First-principles data

compound	symmetry	system	theory	remark	result
Fd-3m Si(111) on Fm-3m Tl2PtCl6(111)	-	-	r²SCAN+rVV10 with HSE06 band edges	-	valence offset (film less substrate) 0.806 eV; conduction offset (film less substrate) -0.639 eV
ScAuAg	I4mm, no. 107	-	PET-MAD-S 1.6 (machine-learned potential)	-	elastic constant C44 49.48 GPa; Poisson's ratio (Hill average) 0.315
SrZnNi(PO4)2	P-1, no. 2	at 300 K	r²SCAN+U	-	cubic forces at classical thermal displacements percent of harmonic 14; four phonon percent of heat carrying phonons scattering 10; tunnelling percent of conductivity 12
(10-11)-oriented RbCu3Se2 surface	R-3m, no. 166	-	r²SCAN+rVV10	perhaps lowered by a distortion	surface energy 0.21 J/m²
RaTcO3	Pm-3m, no. 221	-	harmonic phonons (r²SCAN, with PBEsol+U's Born charges)	-	lowest optical phonon at Γ (negative if imaginary) by r2SCAN 144 cm⁻¹; highest phonon at Γ without the LO shift by r2SCAN 426 cm⁻¹; lowest phonon among the waves that double the cell (negative if imaginary) by r2SCAN 87 cm⁻¹; most imaginary phonon (negative, or 0 if there is none) by r2SCAN 0 cm⁻¹; top of the phonon spectrum by r2SCAN 687 cm⁻¹; mean phonon frequency by r2SCAN 302 cm⁻¹
FeSi5	I4/mcm, no. 140	on the lattice of FeGa5	HSE12	-	magnetic moment 0.40 μB per atom
Cr5Te6Se2	C2/m, no. 12	-	r2SCAN	metallic, and in good metals electrons carry most of the heat	bulk over shear modulus 1.77; longitudinal sound speed 3.53 km/s; transverse sound speed 2.00 km/s; mean sound speed 2.23 km/s; Debye temperature 227 K; minimum lattice thermal conductivity 0.49 W/(m K)
(100)-oriented KBaCu2Sb2 surface	Pnnm, no. 58	-	r²SCAN+rVV10	-	work function 3.94 eV